Crystal & Space group & Functional & Wavenumber of the lowest-lying optical phonon at the Brillouin zone centre (negative if imaginary) [cm⁻¹] \\
\hline
Ni5CoPd3Pt & Pmm2, orthorhombic & EAM (force field) & 42.18 \\